First-principles data

Mg3IrPt2In3 in P-62m by DFT-r2SCAN => ρλ along the worst axis 18.4 ×10⁻¹⁶ Ω m²